DFT results

crystal  space group  system  functional  remark  formation energy with the Fermi level at midgap [eV]
La2MgTiO6  No. 14  Al_{Mg}, in the growth that favours it most  r2SCAN with HSE06 band edges  further charges may be stable  -1.40